compound  symmetry  system  functional  remark  result
CuAs2O6  C2/m  at 600 K  r²SCAN  -  κ_L along a in a single 100 nm grain 6.6 W/(m·K); b-axis lattice thermal conductivity of a single 100 nm grain 6.6 W/(m·K); lattice thermal conductivity along the c axis within a single 100 nm grain 3.3 W/(m·K)
Tl(0001) on B2O3(01−11) (trigonal boria structure)  -  -  r²SCAN+rVV10 with HSE06 band edges  -  n-type barrier height 2.40 eV
spinel Y2CaS4  -  -  r²SCAN+rVV10  -  average phonon frequency of the Ca atoms 184 1/cm; average phonon frequency of the Y atoms 145 1/cm; average phonon frequency of the S atoms 225 1/cm
tetragonal V3NbO10  P-4m2, no. 115  -  r²SCAN+rVV10  -  niobium 4d occupation number per atom 2.6; band center ε_4d − E_VBM of occupied Nb states -3.95 eV; vanadium 3d occupation number per atom 2.9; band center ε_3d − E_VBM of occupied V states -3.85 eV; oxygen 2p occupation number per atom 4.7; band center ε_2p − E_VBM of occupied O states -2.78 eV
trigonal AlInMnF6  P312, no. 149  -  r²SCAN+U  -  valence band effective density of states N_v at 300 K 6.3e+19 per cm³; ΔE to next VB (same spin) 0.50 eV; absolute energy difference between the majority- and minority-spin VBMs 0.26 eV
orthorhombic Nb2Hf3B6  Cmmm, no. 65  -  r²SCAN  -  formation energy from the elements -0.89 eV atom⁻¹
SrMg2AuGe  I4mm  -  r²SCAN  -  electronic density of states at the Fermi level N(E_F) 0.36 per eV per atom
orthorhombic BeZnSe2  Pmn2_1, no. 31  -  r²SCAN+SOC  -  spin-orbit splitting energy Δ_0 of the valence band 0.39 eV; energy separation of the spin-split valence bands 0.00 meV; valence-band spin-splitting coefficient α 0.27 eV Å; conduction-electron spin splitting 0.00 meV
Ba2Nd2Cu2Ti2O11  P4/mmm  -  r²SCAN+U  -  total magnetic moment without the 4f contribution 0.00 μB per formula unit
monoclinic UAg2Cs2Te4  C2/m, no. 12  -  r²SCAN+rVV10  -  conduction-band effective mass 3.10 m_e
tetragonal TaScO4  I4_1md, no. 109  -  SevenNet-0 (machine-learned potential)  -  lowest optical phonon frequency at Γ (imaginary shown as negative) 99.44 1/cm
diamond-cubic Ge  Fd-3m  Te on Ge's site  HSE  shallow levels aren't counted  charge state stable across the entire band gap 2 e
Ni5V2O8(OH)4  C2/m  -  r²SCAN+U  -  m(V) 0.05 μ_B
Zr3Cu2AuAl3  P-62m  -  r²SCAN  -  ρλ figure of merit along the worst transport axis 69.2 ×10⁻¹⁶ Ω m²
zincblende MgSe  -  -  the study of doping limits (r²SCAN, against HSE06's band edges)  -  p-type doping limit relative to the valence band maximum 0.38 eV; n-type doping limit below the conduction band minimum -0.75 eV
monoclinic Co3Ag2F8  C2/m, no. 12  -  r²SCAN+U and HSE06  -  wavenumber ν̃ of the most intense IR line 368 1/cm; maximum IR mode intensity 586 km/mol; total infrared intensity 2560 km/mol; highest longitudinal-optic (LO) polar mode frequency 480 1/cm
monoclinic AgInCa2Te4  P2/m, no. 10  -  PET-MAD-S 1.6 (machine-learned potential)  -  lowest optical phonon frequency at Γ (imaginary shown as negative) 32.22 1/cm
tetragonal IrBa3O7  P4/mbm, no. 127  -  r²SCAN  -  average volume per atom 15.8 Å^3/atom
WMo9  P4/mmm  -  r²SCAN  -  tungsten 5d occupation number per atom 4.8; centroid of the occupied W 5d PDOS (E_F = 0) -3.11 eV; molybdenum 4d occupation number per atom 5.1; centroid of the occupied Mo 4d PDOS (E_F = 0) -2.98 eV
tetragonal Mg2YSr  P4/mmm, no. 123  -  r²SCAN  -  intraband plasma frequency 3.20 eV; root-mean-square Fermi velocity 3.87 ×10⁵ m/s; interconnect figure of merit ρλ 20.2 ×10⁻¹⁶ Ω m²; minimum plasma frequency 2.85 eV; highest plasma frequency ω_p in any direction 3.80 eV; resistivity–mean free path product along the best axis 15.3 ×10⁻¹⁶ Ω m²
Cu2CdSnTeSe3  Cm  F on Te's site, in the growth that favours it most  r²SCAN+rVV10 with HSE06 band edges  further charges may be stable  defect formation energy at the valence band maximum (q = +1) 1.01 eV; defect formation energy at the valence band maximum (q = -1) 1.97 eV
ferroelectric orthorhombic ZrO2  -  substitutional Mo on the Zr site  DD-RSH-CAM  further charges may be stable  E_ZPL (electron capture, initial charge +1) 3.53 eV; reorganisation energy λ for electron capture by a centre of charge +1 1.06 eV; avg. phonon energy (e⁻ capture at q = +1) 79 meV; lower bound on the Huang–Rhys factor S for electron capture in charge state +1 13.4; classical barrier for electron capture by multiphonon emission at a center of charge +1 1.44 eV; vertical emission energy for radiative electron capture by the +1 state 2.47 eV
Hg3Cd3Zn2S8  R3m  -  r²SCAN+rVV10  -  calculated bandgap 0.91 eV
hexagonal BiIn2Ni3  P-6m2, no. 187  -  r²SCAN  -  lowest optical phonon frequency at Γ (imaginary shown as negative) 83.19 1/cm
Ca4Mg[B4O6(OH)6](CO3)2  C2/m  -  r²SCAN+rVV10 shifted to the HSE06 gap  -  n(0) 1.64; electronic part of the relative permittivity (ε_el) 2.68; n(589 nm) 1.65; birefringence Δn at long wavelengths 0.068; birefringence at a wavelength of 589 nm 0.072; V-number 75
1T-CrSe2  -  -  r²SCAN+rVV10  -  high-frequency edge of the phonon DOS 269 1/cm; first moment of the normalized phonon density of states 157 1/cm; Debye temperature θ_D from the average phonon frequency 300 K; largest gap in the phonon spectrum 18 1/cm; ZPE 29.1 meV/atom; constant-volume specific heat capacity at 298 K 0.337 J/g·K
MoSi2-type Al2Fe  I4/mmm, no. 139  treated as non-magnetic  r²SCAN  -  average volume per atom 12.4 Å^3/atom
monoclinic ordered Mg0.4Cd0.2Zn0.4Te  C2, no. 5  -  HSE  -  calculated smallest direct band-gap energy E_g,dir 2.53 eV
monoclinic GdAsO3  P2_1/c, no. 14  -  r²SCAN  -  net magnetization 1.40 μB per atom
film of K(110) on wurtzite-structured GaN(11−20)  -  -  r²SCAN+rVV10  this method failed its lab check  interface separation energy 0.73 J/m2; W_ad (capped at 2γ_metal) 0.26 J/m2; Young contact angle θ_Y 0 deg
rhombohedral SmRbSe2  R-3m, no. 166  absolute temperature 300 K  r²SCAN+rVV10  -  lattice thermal conductivity (k_L) 3.3 W/(m·K); isotope-pure lattice thermal conductivity (LTC) 3.4 W/(m·K); lattice thermal conductivity of a polycrystal with 100 nm grains 2.5 W/(m·K); phonon thermal diffusivity D_ph 2.5 mm²/s; heat capacity at constant volume (C_v) 1.29 MJ/(m³ K); heat-capacity-weighted relative anharmonic linewidth (% of phonon frequency) 1.2
triclinic SnGa2Si3O11  P1, no. 1  -  r²SCAN+rVV10  -  calculated smallest direct gap 3.210 eV